Simulation summary

Compound & Symmetry & Functional & Remark & Result \\
\hline
SrZnNi(PO$_4$)$_2$ & P-1, no. 2 & r2SCAN+U & - & total spin moment 0.00 μB per formula unit \\
ZnBe$_2$Se$_3$ & R3m, no. 160 & r2SCAN+rVV10 & - & total magnetic moment per formula unit 0.00 μB \\
LiCuNbBr$_7$ & C2, no. 5 & r2SCAN+rVV10 & - & magnetic moment 0.00 μB per formula unit \\
VPb2I6 & C2/m & rMS-RPBEl & another spin order may be lower & net magnetic moment 3.00 μB per formula unit \\
InZr$_3$N$_5$ & Pmma, no. 51 & r2SCAN & - & net moment per formula unit 0.00 μB \\
Ca$_3$PbS$_4$ & R-3m, no. 166 & r2SCAN+rVV10 & - & total spin moment 0.00 μB/formula unit \\
KClO4 & Pnma & r2SCAN & - & magnetic moment 0.00 μB/formula unit \\
HfW$_8$Al & C2/m, no. 12 & r2SCAN & - & net moment 0.00 μB per formula unit \\
B20 MnSi & P213 & HSE06 & - & net moment 1.0 μB per formula unit \\
MnPd$_3$O$_6$ & Cmmm, no. 65 & PBEsol & other calculations of this phase find no net moment & magnetic moment 3.94 μB/formula unit \\
Cs$_2$ZrCl$_6$ & P-3m1, no. 164 & r2SCAN+rVV10 & - & magnetic moment 0.00 μB/formula unit \\
Ba$_2$Os$_3$IrB$_3$C & Pmm2, no. 25 & r2SCAN & - & total magnetic moment 0.00 μB per formula unit \\
ZrVN$_2$ & P4/mmm, no. 123 & r2SCAN & another spin order may be lower & net moment per formula unit 2.16 μB \\
Gd$_4$O$_4$Se$_3$ & Amm2, no. 38 & r2SCAN+rVV10 & - & net moment 0.00 μB per formula unit \\
KRb2TiCl6 & R-3, rhombohedral & r2SCAN+D3(BJ)-ATM & another spin order may be lower & total spin moment 1.0 μB/formula unit \\
TiGeO$_4$ & I-4m2, no. 119 & r2SCAN & - & magnetic moment 0.00 μB per formula unit \\
Y$_2$MnS$_4$ & Fd-3m, no. 227 & TASK & other calculations of this phase find no net moment & net moment per formula unit 5.00 μB \\
CaCr2O4 & Pnma & r2SCAN & - & net magnetic moment 0.00 μB per formula unit \\
YFe$_3$Al$_2$ & P6/mmm, no. 191 & r2SCAN & the magnetic order is undecided & net magnetic moment 5.73 μB/formula unit \\
Ti$_6$N$_5$ & C2/m, no. 12 & PBEsol & - & net magnetic moment 0.00 μB per formula unit \\
SrFe$_2$Ta$_2$O$_9$ & Cmc2$_1$, no. 36 & PBE+U & - & total magnetic moment per formula unit 0.00 μB \\
Li$_3$MgB$_6$C$_6$ & P-31m, no. 162 & r2SCAN & - & total spin moment 0.00 μB/formula unit \\
MgLaMn$_2$Al & I-4m2, no. 119 & r2SCAN & doubtful: it relaxed to a cell whose proportions differ from the given one's by over 8%; another spin order may be lower & total magnetic moment per formula unit 7.1 μB \\
CsPCl6 & R-3 & r2SCAN+rVV10 & - & magnetic moment per formula unit 0.00 μB \\